Calculated properties

Calculations on Ba2AuGa7 in P-4m2, #115 with DFT (r2SCAN) yield a reflectivity for light of wavelength 450 nm of 56 %, a reflectivity for light of wavelength 550 nm of 59 %, a reflectivity for light of wavelength 633 nm of 59 % and a reflectivity for light of wavelength 650 nm of 59 %.
Calculations on Ca5Al in Cmmm, #65 with DFT (r2SCAN) yield a reflectivity for light of wavelength 450 nm of 53 %, a reflectivity for light of wavelength 550 nm of 66 %, a reflectivity for light of wavelength 633 nm of 66 % and a reflectivity for light of wavelength 650 nm of 65 %.
Calculations on La2Ag3Sn2 in C2/m, #12 with DFT (r2SCAN) yield a reflectivity for light of wavelength 450 nm of 48 %, a reflectivity for light of wavelength 550 nm of 51 %, a reflectivity for light of wavelength 633 nm of 49 % and a reflectivity for light of wavelength 650 nm of 48 %.
Calculations on La6PSe5 in C2/m with r2SCAN+rVV10 yield a reflectivity for light of wavelength 450 nm of 16 %, a reflectivity for light of wavelength 550 nm of 13 %, a reflectivity for light of wavelength 633 nm of 17 % and a reflectivity for light of wavelength 650 nm of 23 %.
With DFT (r2SCAN), we obtain for CrRuPt2 in P4/mmm, #123 a reflectivity for light of wavelength 450 nm of 68 %, a reflectivity for light of wavelength 550 nm of 64 %, a reflectivity for light of wavelength 633 nm of 62 % and a reflectivity for light of wavelength 650 nm of 63 %.
Calculations on La2MgPd4As3 in P-4m2 with DFT (r2SCAN) yield a reflectivity for light of wavelength 450 nm of 44 %, a reflectivity for light of wavelength 550 nm of 42 %, a reflectivity for light of wavelength 633 nm of 46 % and a reflectivity for light of wavelength 650 nm of 47 %.
With DFT (r2SCAN), we obtain for LaYAu4 in C2/m a reflectivity for light of wavelength 450 nm of 45 %, a reflectivity for light of wavelength 550 nm of 45 %, a reflectivity for light of wavelength 633 nm of 49 % and a reflectivity for light of wavelength 650 nm of 50 %.
Calculations on CdI2-type RhTe2 with r2SCAN+rVV10 yield a reflectivity for light of wavelength 450 nm of 56 %, a reflectivity for light of wavelength 550 nm of 55 %, a reflectivity for light of wavelength 633 nm of 55 % and a reflectivity for light of wavelength 650 nm of 55 %.
Calculations on Au6ZnAl2 in Fmmm, #69 with DFT (r2SCAN) yield a reflectivity for light of wavelength 450 nm of 66 %, a reflectivity for light of wavelength 550 nm of 73 %, a reflectivity for light of wavelength 633 nm of 80 % and a reflectivity for light of wavelength 650 nm of 80 %.
With DFT (r2SCAN), we obtain for YScSeS in R3m, #160 a reflectivity for light of wavelength 450 nm of 29 %, a reflectivity for light of wavelength 550 nm of 48 %, a reflectivity for light of wavelength 633 nm of 63 % and a reflectivity for light of wavelength 650 nm of 63 %.
With DFT (r2SCAN), we obtain for YRhPdGe2 in P4/nmm, #129 a reflectivity for light of wavelength 450 nm of 45 %, a reflectivity for light of wavelength 550 nm of 49 %, a reflectivity for light of wavelength 633 nm of 55 % and a reflectivity for light of wavelength 650 nm of 57 %.
With DFT (r2SCAN), we obtain for BaSrZn2 in P4/mmm a reflectivity for light of wavelength 450 nm of 62 %, a reflectivity for light of wavelength 550 nm of 60 %, a reflectivity for light of wavelength 633 nm of 61 % and a reflectivity for light of wavelength 650 nm of 60 %.
Calculations on Th5GeSb4 in I4/m, #87 with r2SCAN+rVV10 yield a reflectivity for light of wavelength 450 nm of 42 %, a reflectivity for light of wavelength 550 nm of 36 %, a reflectivity for light of wavelength 633 nm of 31 % and a reflectivity for light of wavelength 650 nm of 31 %.
Calculations on YCuAl in P-62m, #189 with DFT (r2SCAN) yield a reflectivity for light of wavelength 450 nm of 51 %, a reflectivity for light of wavelength 550 nm of 53 %, a reflectivity for light of wavelength 633 nm of 54 % and a reflectivity for light of wavelength 650 nm of 54 %.
With DFT (r2SCAN), we obtain for LaPtCu2Ga2 in Cmmm, #65 a reflectivity for light of wavelength 450 nm of 42 %, a reflectivity for light of wavelength 550 nm of 55 %, a reflectivity for light of wavelength 633 nm of 58 % and a reflectivity for light of wavelength 650 nm of 59 %.
Calculations on Hf2MnRu in P4/mmm, #123 with DFT (r2SCAN) yield a reflectivity for light of wavelength 450 nm of 47 %, a reflectivity for light of wavelength 550 nm of 46 %, a reflectivity for light of wavelength 633 nm of 48 % and a reflectivity for light of wavelength 650 nm of 48 %.
Calculations on SrNi2Sb2 in P4/nmm with DFT (r2SCAN) yield a reflectivity for light of wavelength 450 nm of 31 %, a reflectivity for light of wavelength 550 nm of 36 %, a reflectivity for light of wavelength 633 nm of 45 % and a reflectivity for light of wavelength 650 nm of 47 %.
Calculations on La3Zn3Al in C2/m, #12 with DFT (r2SCAN) yield a reflectivity for light of wavelength 450 nm of 60 %, a reflectivity for light of wavelength 550 nm of 62 %, a reflectivity for light of wavelength 633 nm of 60 % and a reflectivity for light of wavelength 650 nm of 60 %.
With DFT (r2SCAN), we obtain for Pd5Ga2Al in Pbam, #55 a reflectivity for light of wavelength 450 nm of 52 %, a reflectivity for light of wavelength 550 nm of 58 %, a reflectivity for light of wavelength 633 nm of 62 % and a reflectivity for light of wavelength 650 nm of 63 %.
Calculations on Ca2NiPt3As4 in P-4m2, #115 with DFT (r2SCAN) yield a reflectivity for light of wavelength 450 nm of 35 %, a reflectivity for light of wavelength 550 nm of 45 %, a reflectivity for light of wavelength 633 nm of 58 % and a reflectivity for light of wavelength 650 nm of 58 %.
With DFT (r2SCAN), we obtain for La2TiPt3Ge4 in P-4m2, #115 a reflectivity for light of wavelength 450 nm of 44 %, a reflectivity for light of wavelength 550 nm of 51 %, a reflectivity for light of wavelength 633 nm of 54 % and a reflectivity for light of wavelength 650 nm of 55 %.
Calculations on Y4N3F in Cmmm, #65 with DFT (r2SCAN) yield a reflectivity for light of wavelength 450 nm of 11 %, a reflectivity for light of wavelength 550 nm of 35 %, a reflectivity for light of wavelength 633 nm of 59 % and a reflectivity for light of wavelength 650 nm of 62 %.
Calculations on Ca3Cu7Ge4 in Imm2, #44 with DFT (r2SCAN) yield a reflectivity for light of wavelength 450 nm of 52 %, a reflectivity for light of wavelength 550 nm of 51 %, a reflectivity for light of wavelength 633 nm of 54 % and a reflectivity for light of wavelength 650 nm of 55 %.
With DFT (r2SCAN), we obtain for Nb15Rh in Pm-3m a reflectivity for light of wavelength 450 nm of 60 %, a reflectivity for light of wavelength 550 nm of 62 %, a reflectivity for light of wavelength 633 nm of 64 % and a reflectivity for light of wavelength 650 nm of 64 %.
With DFT (r2SCAN), we obtain for Mg2NiIn2 in Ibam, #72 a reflectivity for light of wavelength 450 nm of 66 %, a reflectivity for light of wavelength 550 nm of 61 %, a reflectivity for light of wavelength 633 nm of 65 % and a reflectivity for light of wavelength 650 nm of 66 %.
Calculations on LaAlSn in P-6m2, #187 with DFT (r2SCAN) yield a reflectivity for light of wavelength 450 nm of 44 %, a reflectivity for light of wavelength 550 nm of 44 %, a reflectivity for light of wavelength 633 nm of 51 % and a reflectivity for light of wavelength 650 nm of 53 %.
Calculations on Y8CO4N3 in R-3m, #166 with DFT (r2SCAN) yield a reflectivity for light of wavelength 450 nm of 12 %, a reflectivity for light of wavelength 550 nm of 4 %, a reflectivity for light of wavelength 633 nm of 60 % and a reflectivity for light of wavelength 650 nm of 66 %.
With DFT (r2SCAN), we obtain for FeCoAl2 in Pmma, #51 a reflectivity for light of wavelength 450 nm of 43 %, a reflectivity for light of wavelength 550 nm of 51 %, a reflectivity for light of wavelength 633 nm of 51 % and a reflectivity for light of wavelength 650 nm of 50 %.
Calculations on ZrPd2Pt5 in I4/mmm, #139 with DFT (r2SCAN) yield a reflectivity for light of wavelength 450 nm of 55 %, a reflectivity for light of wavelength 550 nm of 65 %, a reflectivity for light of wavelength 633 nm of 70 % and a reflectivity for light of wavelength 650 nm of 70 %.
With DFT (r2SCAN), we obtain for HfMn in Pm-3m a reflectivity for light of wavelength 450 nm of 36 %, a reflectivity for light of wavelength 550 nm of 31 %, a reflectivity for light of wavelength 633 nm of 37 % and a reflectivity for light of wavelength 650 nm of 41 %.
With DFT (r2SCAN), we obtain for YRu2IrC in P4/mmm, #123 a reflectivity for light of wavelength 450 nm of 56 %, a reflectivity for light of wavelength 550 nm of 52 %, a reflectivity for light of wavelength 633 nm of 48 % and a reflectivity for light of wavelength 650 nm of 47 %.
With DFT (r2SCAN), we obtain for CaSc5Pd6 in Cmmm, #65 a reflectivity for light of wavelength 450 nm of 32 %, a reflectivity for light of wavelength 550 nm of 42 %, a reflectivity for light of wavelength 633 nm of 60 % and a reflectivity for light of wavelength 650 nm of 63 %.